r²SCAN+U predicts that Cr5F12 in P-1 has a largest local moment of 3.05 μB, a saturation magnetic polarisation Js of 0.18 T and an energy of the lowest non-ferromagnetic order relative to the ferromagnetic state of -16.5 meV per magnetic atom.
DFT (r2SCAN) predicts that EuAuGa3 in I4mm has a largest local moment of 6.81 μB, a saturation magnetic polarisation Js of 0.00 T, a magnitude of the spin polarization at the Fermi level of 0.0 % and an energy of the lowest non-ferromagnetic order relative to the ferromagnetic state of -13 meV per magnetic atom.
Experiment gives Fe2CoGa (Fm-3m) a saturation moment per atom of 1.27 μB (L2_1). DFT (PBE) predicts that L21 Fe2CoGa has a largest local moment of 2.25 μB, a saturation magnetic polarisation Js of 1.50 T, a magnitude of the spin polarization at the Fermi level of 60 % and an energy of the lowest non-ferromagnetic order relative to the ferromagnetic state of 94 meV per magnetic atom.
DFT (r2SCAN) gives Fe2TlP2 in I4/mmm, no. 139 a largest local moment of 2.38 μB, a saturation magnetic polarisation Js of 0.00 T, a magnitude of the spin polarization at the Fermi level of 0.0 % and an energy of the lowest non-ferromagnetic order relative to the ferromagnetic state of -181.1 meV per magnetic atom.